Simulation summary

| formula | symmetry | theory | result |
|---|---|---|---|
| intermetallic Sc2NbCo9 | R-3m | r²SCAN | local magnetic moment on Sc -0.37 μB; local magnetic moment on Nb -0.57 μB |
| intermetallic Ni4Rh | I4/m | r²SCAN | local magnetic moment on Ni 0.87 μB; local magnetic moment on Rh 0.80 μB |